With PBEsol+SOC, we obtain for hexagonal LaPt₂B (P6₂22) an electron phonon coupling lambda of 0.34, a three lowest branches share of lambda of 22 %, a superconducting temperature of 0.00 K, a superconducting temperature anisotropic of 0.00 K, a Sommerfeld coefficient with phonon enhancement of 3.9 mJ/(K² mol of formula units) and a states of both spins at Fermi level of 0.31 per eV per atom. Calculations on cubic Rh₂FeAl (Fm3̄m) with DFT (PBEsol) yield an electron phonon coupling lambda (carriers by spin, minority) of 0.96 and a transport electron phonon coupling (carriers by spin, minority) of 1.02. Calculations on tetragonal LaIrIn₅ (P4/mmm) with DFT (r2SCAN) yield an electron phonon coupling lambda of 0.29, a three lowest branches share of lambda of 24 %, a superconducting temperature of 0.00 K, a superconducting temperature anisotropic of 0.00 K, a Sommerfeld coefficient with phonon enhancement of 6.8 mJ/(K² mol of formula units) and a states of both spins at Fermi level of 0.32 per eV per atom. With DFT (PBEsol), we obtain for orthorhombic FePd₅ (Cmmm) an electron phonon coupling lambda (carriers by spin, minority) of 0.37 and a transport electron phonon coupling (carriers by spin, minority) of 0.39.